Calculated properties

Within r2SCAN, cinnabar-type CdTe is found to have a volume of the unit cell of 188.7 Å³ and a number of formula units Z of 3.

MnNa2O3 [C2/m] was studied in r²SCAN+rVV10, where its volume of the unit cell (24 atoms) equals 243.4 Å³ and its volume per atom equals 10.14 Å³.

Within vdW-DF3-opt1, AgZn4Y [F-43m] is found to have a volume of the unit cell of 400.1 Å³ and a number of atoms in the cell of 24.

Al5N4As [I-4m2] was studied in HSE06, where its volume of the unit cell (Z = 2) equals 244.7 Å³.

TaP [I41md] was studied in MACE-MPA-0 (machine-learned potential), where its volume of the unit cell equals 124.0 Å³ and its number of formula units Z equals 4.

Sc3AsS2Se4 [Cm] was studied in MACE-MPA-0+D3(BJ) (machine-learned potential), where its volume of the unit cell equals 432.8 Å³ and its number of formula units Z equals 2.

HfGeSi2O8 [C2] was studied in PBEsol (remark: doubtful), where its volume of the unit cell (24 atoms) equals 403.3 Å³.

Hf2La2O7 pyrochlore was studied in optB86b-vdW, where its volume of the unit cell (88 atoms) equals 1248 Å³.

TeP2O6F2 [P-3] was studied in HSE06+D3, where its volume of the unit cell equals 160.3 Å³ and its number of formula units Z equals 1.

HgPb3Sn2Se6 [C2/m] was studied in PET-MAD-S 1.6 (machine-learned potential), where its volume of the unit cell (Z = 2) equals 670.2 Å³.

Within r2SCAN, NbNi6As [Pm-3m] is found to have a volume of the unit cell (32 atoms) of 373.4 Å³.

Within PBEsol, ScBAs2 [Amm2] is found to have a volume of the unit cell of 554.8 Å³ and a number of formula units Z of 8.

Within r2SCAN, Sc4YO [Cmcm] is found to have a volume of the unit cell (24 atoms) of 504.0 Å³ and a volume per atom of 21.00 Å³.

Within PBEsol, Zr2Cr2CN3 [Imm2] is found to have a volume of the unit cell of 165.6 Å³ and a number of formula units Z of 2.

karelianite (V2O3) was studied in LDA, where its volume of the unit cell (hexagonal axes, Z = 6) equals 271.5 Å³ and its volume per atom equals 9.052 Å³.

Within PBEsol, AgV4Te8 [F-43m] is found to have a volume of the unit cell (Z = 4) of 1290 Å³.

Pt4B3 [C2/c] was studied in PET-OMat-S (machine-learned potential), where its volume of the unit cell (Z = 4) equals 343.5 Å³.

Within r²SCAN+rVV10, AlTaO4 [C2/m] is found to have a volume of the unit cell of 280.3 Å³ and a number of formula units Z of 4.

Within r2SCAN, In2Ce3LaGe4 [Amm2] (remark: doubtful) is found to have a volume of the unit cell of 507.2 Å³, a number of atoms in the cell of 20 and a volume per atom of 25.36 Å³.

Within r²SCAN+rVV10, La5Pt2O12 [C2/m] is found to have a volume of the unit cell (Z = 2) of 581.8 Å³.

Within r²SCAN+SOC, GaHf2N [P63/mmc] is found to have a volume of the unit cell of 122.8 Å³, a number of atoms in the cell of 8 and a volume per atom of 15.35 Å³.

Within PBEsol, Al2CuNiPt2 [R3m] is found to have a volume of the unit cell (hexagonal axes, Z = 3) of 287.4 Å³.

As2S3 [Pnma] was studied in r²SCAN+D3(BJ), where its volume of the unit cell equals 437.6 Å³ and its number of formula units Z equals 4.

Within PBEsol, Pb2SeTe [P3m1] is found to have a volume of the unit cell of 154.0 Å³, a number of atoms in the cell of 4 and a volume per atom of 38.50 Å³.

Within r2SCAN, BaInTeO6 [P312] is found to have a volume of the unit cell (9 atoms) of 146.8 Å³.

Within r²SCAN+D3(BJ), In4Se3S [C2/m] is found to have a volume of the unit cell of 925.1 Å³, a number of atoms in the cell of 32 and a volume per atom of 28.91 Å³.

SiGe3C6 [Cm] was studied in PBEsol, where its volume of the unit cell equals 209.6 Å³ and its number of formula units Z equals 2.

TiHfSi2 [P21/m] was studied in PBE, where its volume of the unit cell equals 129.0 Å³, its number of formula units Z equals 2 and its volume per atom equals 16.12 Å³.

Within MACE-MPA-0 (machine-learned potential), monoclinic GaInO3 is found to have a volume of the unit cell (20 atoms) of 257.2 Å³.

Within r2SCAN, orthorhombic AgCNS is found to have a volume of the unit cell of 323.8 Å³, a number of formula units Z of 4 and a volume per atom of 20.24 Å³.

Within PBEsol, InGa2P3 [P3m1] is found to have a volume of the unit cell of 130.9 Å³ and a number of formula units Z of 1.

Within r²SCAN+rVV10, HfCeSr2As4 [P2/m] is found to have a volume of the unit cell of 210.6 Å³ and a number of atoms in the cell of 8.